DFT results

| Crystal | Symmetry | Method | Conventional cell volume [Å³] | Number of formula units Z | Volume per atom [Å³] |
|---|---|---|---|---|---|
| Sn5Se6 | C2/m, monoclinic | MACE-MPA-0 (machine-learned potential) | 617.7 | 2 | 28.08 |